Simulation summary

[DFT (r2SCAN)] Ba3LaCd4 (space group P4/mmm, #123): states at the Fermi level per eV per atom of its element (Ba 5d) = 0.77, states at the Fermi level per eV per atom of its element (La 5d) = 0.87, states at the Fermi level per eV per atom of its element (La 4f) = 0.13, states at the Fermi level per eV per atom of its element (Cd 4d) = 0.007
[PET-OMat-S (machine-learned potential)] Mo2CoNi (space group P4/mmm, #123), v_Mo⁰ defect, 32-atom supercell, elemental reference states: formation energy = 2.10 eV
[DFT (r2SCAN)] CaPd3Au2 (space group P6/mmm, #191): states at the Fermi level per eV per atom of its element (Ca 3d) = 0.099, states at the Fermi level per eV per atom of its element (Pd 4d) = 0.56, states at the Fermi level per eV per atom of its element (Au 5d) = 0.12
[HSE06 + SOC] C10H16O10Zn (space group P-1), electrons: Seebeck coefficient at 300 K (doping 1e+18 per cm³) = -614 μV/K, Seebeck coefficient at 300 K (doping 1e+19 per cm³) = -416 μV/K, Seebeck coefficient at 300 K (doping 1e+20 per cm³) = -224 μV/K, Seebeck coefficient at 300 K (doping 1e+21 per cm³) = -71 μV/K